Computed values

With r2SCAN with HSE06 band edges, we obtain for an oxygen-site vacancy (V_O) in orthorhombic LaYO3 (No. 62) (Wyckoff 8d, x = 0.19, y = 0.57, z = 0.69, optimal growth conditions for forming this defect) (remark: further charges may be stable) a midgap formation energy of -0.52 eV.

With r2SCAN, we obtain for monoclinic Al2 Ga2 Ge1 O8 (No. 12) a one-dimensional rms displacement of Ga atoms at 298 K of 0.059 Å, a one-dimensional rms displacement of Al atoms at 298 K of 0.059 Å, a one-dimensional rms displacement of Ge atoms at 298 K of 0.055 Å and a one-dimensional rms displacement of O atoms at 298 K of 0.068 Å.

Calculations on glassy Ge7Sb32Se61 with r2SCAN+rVV10 (remark: a learned potential made the glass; this method failed its lab check; its conductivities tend to be low) yield an Allen–Feldman κ at 100 K of 0.148 W/(m·K), an Allen–Feldman κ at 150 K of 0.158 W/(m·K), an Allen–Feldman κ at 200 K of 0.162 W/(m·K), an Allen–Feldman κ at 250 K of 0.164 W/(m·K), an Allen–Feldman κ at 400 K of 0.167 W/(m·K) and an Allen–Feldman κ at 500 K of 0.167 W/(m·K).

Calculations on a (001) slab of orthorhombic F4 H2 K1 Mg2 Na1 (No. 65) with r2SCAN+rVV10 yield a surface formation energy of 0.61 J m-2.

Calculations on orthorhombic Co1 Fe2 Ir3 (No. 65) with r2SCAN yield a formation energy per atom of -0.07 eV per atom.

Calculations on a neutral carbon-site vacancy (V_C) in cubic C1 Ga1 Mn3 (No. 221) (C-rich limit) with r2SCAN yield an unrelaxed defect formation energy of 0.47 eV and a total magnetic moment change ΔM of 0.5 μB.

With r2SCAN+rVV10 with HSE06 band edges, we obtain for a vertical In2Se3-tet/MoSe2 heterostructure of monolayers (remark: this method failed a lab check: barrier for holes) a valence band discontinuity ΔEv (positive if higher in MoSe2) of -0.127 eV.

Calculations on tetragonal Ba1 Zn12 (No. 139) with r2SCAN yield a barium 5p occupation number per atom of 6.0, an EF-referenced center of mass of the occupied Ba 5p partial DOS of -13.11 eV, a zinc 3d occupation number per atom of 10 and an EF-referenced center of mass of the occupied Zn 3d partial DOS of -7.63 eV.

Calculations on triclinic C2 Fe1 O6 Sr1 (No. 2) with r2SCAN+U and HSE06 yield a static dielectric constant of 10.1.

With revTPSS, we obtain for cubic S1 Sn1 Te1 (No. 216) an atomic volume of 28.6 A^3/atom.

Calculations on hexagonal Al1 N1 Ti2 (No. 194) (ε_biax = +1% in the (0001) plane) with HSE06 yield an atomic volume of 13.1 A^3/atom.

Calculations on a neutral sulfur-site vacancy (V_S) in orthorhombic Cd2 Mg1 S1 Se2 (No. 36) (S-rich limit) with r2SCAN+rVV10 yield an unrelaxed defect formation energy of 4.28 eV and a total magnetic moment change ΔM of 0.0 μB.